DFT results

| formula | space group | theory | remark | result |
|---|---|---|---|---|
| triclinic Cl₄TcTl | P-1, #2 | r2SCAN+rVV10 shifted to the HSE06 gap | - | computed optical absorption onset relative to Eg 0.13 eV; E_onset (direct absorption, α = 10/μm) 2.49 eV; direct absorption coefficient at 589 nm 0.00 per μm; ideal solar cell efficiency for a 0.5 μm thick absorber with direct absorption only 13.6 % |
| orthorhombic CaHgNa₂Sb₂ | Pmc2₁, #26 | r2SCAN+rVV10 shifted to the HSE06 gap | - | computed optical absorption onset relative to Eg 0.19 eV; E_onset (direct absorption, α = 10/μm) 1.69 eV; direct absorption coefficient at 589 nm 35 per μm; ideal solar cell efficiency for a 0.5 μm thick absorber with direct absorption only 9.8 % |
| LiAgAt2 | P3m1 | r2SCAN shifted to the HSE06 gap with spin–orbit coupling | - | computed optical absorption onset relative to Eg 0.07 eV; E_onset (direct absorption, α = 10/μm) 3.31 eV; direct absorption coefficient at 589 nm 4.5 per μm; ideal solar cell efficiency for a 0.5 μm thick absorber with direct absorption only 28.2 % |
| orthorhombic Ga₅P₃STe₂ | Pmm2, #25 | r2SCAN shifted to the HSE06 gap | - | computed optical absorption onset relative to Eg 0.51 eV; E_onset (direct absorption, α = 10/μm) 2.86 eV; direct absorption coefficient at 589 nm 0.80 per μm; ideal solar cell efficiency for a 0.5 μm thick absorber with direct absorption only 16.6 % |
| trigonal Cl₈CuMn₂Rb | P-3, #147 | r2SCAN+U+rVV10 shifted to the HSE06 gap | - | computed optical absorption onset relative to Eg 0.17 eV; E_onset (direct absorption, α = 10/μm) 1.02 eV; direct absorption coefficient at 589 nm 13 per μm; ideal solar cell efficiency for a 0.5 μm thick absorber with direct absorption only 22.8 % |
| monoclinic AgAs₂O₆ | C2/c, #15 | r2SCAN shifted to the HSE06 gap | - | computed optical absorption onset relative to Eg 0.09 eV; E_onset (direct absorption, α = 10/μm) 2.11 eV; direct absorption coefficient at 589 nm 9.9 per μm; ideal solar cell efficiency for a 0.5 μm thick absorber with direct absorption only 21.9 % |
| monoclinic BLaSe₃ | P2₁/c, #14 | r2SCAN shifted to the HSE06 gap | - | computed optical absorption onset relative to Eg 0.43 eV; E_onset (direct absorption, α = 10/μm) 2.57 eV; direct absorption coefficient at 589 nm 0.00 per μm; ideal solar cell efficiency for a 0.5 μm thick absorber with direct absorption only 13.9 % |
| defect chalcopyrite CdGa2Te4 | I-4 | r2SCAN+rVV10 shifted to the HSE06 gap | - | computed optical absorption onset relative to Eg 0.05 eV; E_onset (direct absorption, α = 10/μm) 2.64 eV; direct absorption coefficient at 589 nm 1.3 per μm; ideal solar cell efficiency for a 0.5 μm thick absorber with direct absorption only 20.3 % |
| orthorhombic tungsten(VI) oxide | Pnma, #62 | r2SCAN shifted to the HSE06 gap | - | computed optical absorption onset relative to Eg 0.38 eV; E_onset (direct absorption, α = 10/μm) 2.95 eV; direct absorption coefficient at 589 nm 0.00 per μm; ideal solar cell efficiency for a 0.5 μm thick absorber with direct absorption only 11.6 % |
| trigonal Cl₆KNbRb | P-31c, #163 | r2SCAN+rVV10 shifted to the HSE06 gap | - | computed optical absorption onset relative to Eg 0.09 eV; E_onset (direct absorption, α = 10/μm) 4.65 eV; direct absorption coefficient at 589 nm 0.00 per μm; ideal solar cell efficiency for a 0.5 μm thick absorber with direct absorption only 8.1 % |
| Sr2SnBiAs | P21/m | r2SCAN shifted to the HSE06 gap with spin–orbit coupling | - | computed optical absorption onset relative to Eg 0.43 eV; E_onset (direct absorption, α = 10/μm) 1.48 eV; direct absorption coefficient at 589 nm 31 per μm; ideal solar cell efficiency for a 0.5 μm thick absorber with direct absorption only 2.5 % |
| tetragonal Cu₂HgO₄ | I4₁/a, #88 | r2SCAN shifted to the HSE06 gap | - | computed optical absorption onset relative to Eg 0.20 eV; E_onset (direct absorption, α = 10/μm) 2.42 eV; direct absorption coefficient at 589 nm 9.2 per μm; ideal solar cell efficiency for a 0.5 μm thick absorber with direct absorption only 25.6 % |
| monoclinic KMnTe₃V | P2₁/m, #11 | r2SCAN+rVV10 shifted to the HSE06 gap | - | computed optical absorption onset relative to Eg 0.27 eV; E_onset (direct absorption, α = 10/μm) 1.07 eV; direct absorption coefficient at 589 nm 18 per μm; ideal solar cell efficiency for a 0.5 μm thick absorber with direct absorption only 4.3 % |
| monoclinic AgSe₃SrY | C2/m, #12 | r2SCAN+rVV10 shifted to the HSE06 gap | - | computed optical absorption onset relative to Eg 0.64 eV; E_onset (direct absorption, α = 10/μm) 3.17 eV; direct absorption coefficient at 589 nm 0.93 per μm; ideal solar cell efficiency for a 0.5 μm thick absorber with direct absorption only 15.6 % |
| monoclinic CoKS₃Zr | P2₁/m, #11 | r2SCAN shifted to the HSE06 gap | - | computed optical absorption onset relative to Eg 0.12 eV; E_onset (direct absorption, α = 10/μm) 1.83 eV; direct absorption coefficient at 589 nm 6.2 per μm; ideal solar cell efficiency for a 0.5 μm thick absorber with direct absorption only 28.3 % |
| rhombohedral AgAsP₂Se₆ | R-3, #148 | r2SCAN+rVV10 shifted to the HSE06 gap | - | computed optical absorption onset relative to Eg 0.08 eV; E_onset (direct absorption, α = 10/μm) 2.18 eV; direct absorption coefficient at 589 nm 5.1 per μm; ideal solar cell efficiency for a 0.5 μm thick absorber with direct absorption only 22.9 % |
| triclinic Ca₂FeO₆W | P-1, #2 | r2SCAN+U shifted to the HSE06 gap | - | computed optical absorption onset relative to Eg 0.22 eV; E_onset (direct absorption, α = 10/μm) 2.65 eV; direct absorption coefficient at 589 nm 0.28 per μm; ideal solar cell efficiency for a 0.5 μm thick absorber with direct absorption only 16.1 % |
| monoclinic CsGeKSSe₂ | C2/m, #12 | r2SCAN+rVV10 shifted to the HSE06 gap | - | computed optical absorption onset relative to Eg 0.46 eV; E_onset (direct absorption, α = 10/μm) 3.52 eV; direct absorption coefficient at 589 nm 0.00 per μm; ideal solar cell efficiency for a 0.5 μm thick absorber with direct absorption only 5.8 % |
| rhombohedral I₆Li₂Te | R-3, #148 | r2SCAN+rVV10 shifted to the HSE06 gap | - | computed optical absorption onset relative to Eg 0.02 eV; E_onset (direct absorption, α = 10/μm) 2.62 eV; direct absorption coefficient at 589 nm 0.00 per μm; ideal solar cell efficiency for a 0.5 μm thick absorber with direct absorption only 10.7 % |
| monoclinic Li₄O₆RuSb | C2, #5 | r2SCAN shifted to the HSE06 gap | - | computed optical absorption onset relative to Eg 0.00 eV; E_onset (direct absorption, α = 10/μm) 2.33 eV; direct absorption coefficient at 589 nm 0.00 per μm; ideal solar cell efficiency for a 0.5 μm thick absorber with direct absorption only 12.5 % |
| triclinic C₇H₆N₄O₄ | P-1, #2 | r2SCAN+rVV10 shifted to the HSE06 gap | - | computed optical absorption onset relative to Eg 0.06 eV; E_onset (direct absorption, α = 10/μm) 2.18 eV; ideal solar cell efficiency for a 0.5 μm thick absorber with direct absorption only 18.7 % |
| triclinic Br₆LiMnNa₂ | P1, #1 | r2SCAN+U+rVV10 shifted to the HSE06 gap | - | computed optical absorption onset relative to Eg 0.14 eV; E_onset (direct absorption, α = 10/μm) 1.26 eV; direct absorption coefficient at 589 nm 15 per μm; ideal solar cell efficiency for a 0.5 μm thick absorber with direct absorption only 27.8 % |
| tetragonal CuOTl | I-4m2, #119 | r2SCAN shifted to the HSE06 gap | - | computed optical absorption onset relative to Eg 0.38 eV; E_onset (direct absorption, α = 10/μm) 2.24 eV; direct absorption coefficient at 589 nm 5.9 per μm; ideal solar cell efficiency for a 0.5 μm thick absorber with direct absorption only 20.6 % |
| monoclinic PaSe₄Tb | C2/m, #12 | r2SCAN+rVV10 shifted to the HSE06 gap | 4f levels left out | computed optical absorption onset relative to Eg 0.35 eV; E_onset (direct absorption, α = 10/μm) 2.74 eV; direct absorption coefficient at 589 nm 0.061 per μm; ideal solar cell efficiency for a 0.5 μm thick absorber with direct absorption only 15.2 % |